Calculated properties

| Formula | Symmetry | Functional | Result |
|---|---|---|---|
| SSe2 | C2 | rev-vdW-DF2 | unit cell volume 149.0 Å³; number of atoms in the cell 6 |
| PSbTi2 | P63/mmc | optB86b-vdW | unit cell volume (8 atoms) 142.9 Å³ |
| MgSe6Zn5 | P3m1 | PET-MAD-S 1.6 (machine-learned potential) | unit cell volume (Z = 1) 280.2 Å³ |
| Sc2Bi | I4/mmm | r2SCAN meta-GGA | unit cell volume (12 atoms) 298.2 Å³ |
| OsTa3 | P4/mmm | LAK | unit cell volume (Z = 1) 70.28 Å³; volume per atom 17.57 Å³ |
| Hg3LaSi | Fmm2 | DFT (PBEsol) | unit cell volume (20 atoms) 456.2 Å³ |
| C3ScTa4 | R-3m | DFT (PBEsol) | unit cell volume (hexagonal axes, Z = 3) 318.5 Å³ |
| Ti3W3C4 | P3m1 | MACE-MPA-0 (machine-learned potential) | unit cell volume 121.4 Å³; number of formula units Z 1 |
| Ag2Cd | P63/mmc | PET-OMat-S (machine-learned potential) | unit cell volume (12 atoms) 242.0 Å³ |
| Nb2Ta2V | P-1 | HSE06 hybrid DFT | unit cell volume (5 atoms) 85.47 Å³ |
| AuCuInNi | P42/mmc | MACE-MPA-0 (machine-learned potential) | unit cell volume (8 atoms) 122.3 Å³; volume per atom 15.29 Å³ |
| La4Cu3MoO12 | Pmmn | r2SCAN meta-GGA | unit cell volume (Z = 2) 598.0 Å³ |